{"compound": "1T-Ta2CS2", "space_group": "P-3m1", "method": "r²SCAN+rVV10", "bulk modulus [GPa]": 78}
{"compound": "Au7Al3", "space_group": "C2/m", "method": "PET-MAD-S 1.6 (machine-learned potential)", "bulk modulus [GPa]": 100}
{"compound": "Hf4InAlN2", "space_group": "#187", "method": "r2SCAN meta-GGA", "bulk modulus [GPa]": 161}
{"compound": "Cu2CdSnSe4", "space_group": "#31", "method": "r2SCAN meta-GGA", "bulk modulus [GPa]": 60}
{"compound": "MnIrNiAl", "space_group": "#47", "method": "DFT (PBEsol)", "bulk modulus [GPa]": 206}
{"compound": "V4Ru5Ge", "space_group": "P4/mmm", "method": "r2SCAN meta-GGA", "bulk modulus [GPa]": 246}
{"compound": "ordered Sn0.5Ge0.5Te", "space_group": "#160", "method": "r2SCAN meta-GGA", "bulk modulus [GPa]": 30}
{"compound": "LaGe3", "space_group": "R-3m", "method": "SevenNet-l3i5 (machine-learned potential)", "bulk modulus [GPa]": 58}
{"compound": "CeNBr", "space_group": "#129", "method": "r²SCAN+rVV10", "bulk modulus [GPa]": 43}
{"compound": "Mg3LaSc2", "space_group": "P4/mmm", "method": "SevenNet-l3i5 (machine-learned potential)", "remark": "doubtful: it relaxed to a cell whose proportions differ from the given one's by over 8%", "bulk modulus [GPa]": 45}
{"compound": "KSnH", "space_group": "P21/m", "method": "vdW-DF-C09", "bulk modulus [GPa]": 18}
{"compound": "CrZrTi2S6", "space_group": "#146", "method": "r2SCAN meta-GGA", "bulk modulus [GPa]": 89}